Computed values

compound & theory & remark & system pressure [GPa] \\
\hline
non-crystalline Si0.94N0.06 (density 2.399 g/cm³) & r²SCAN+rVV10 & a learned potential made the glass & 1.0 \\